When SnCu4P10 (space group R3m, rhombohedral) is calculated with r²SCAN, the K0 is 66 GPa.

We ran r²SCAN on MgV2O6 (space group C2/c) and found that its vibrational free energy F_vib at T = 50 K is 77 meV/atom, its vibrational free energy F_vib at T = 100 K is 75 meV/atom, its vibrational free energy F_vib at T = 200 K is 67 meV/atom, its vibrational free energy F_vib at T = 298 K is 51 meV/atom, its vibrational free energy F_vib at T = 600 K is -32 meV/atom and its vibrational free energy F_vib at T = 1000 K is -195 meV/atom.